{"formula": "CrAsS8", "sg": "P1", "xc": "PBE", "maximum magnetic moment on an individual atom [μ_B]": 2.17, "saturation magnetisation μ_0M_s [T]": 0.00, "lowest energy among non-FM spin configurations, referenced to FM [meV per magnetic atom]": -19}
{"formula": "YGaN2", "sg": "P-4m2", "case": "-2% biaxial strain in the (001) plane", "xc": "PBE0@PBE", "calculated band-gap energy [eV]": 2.36}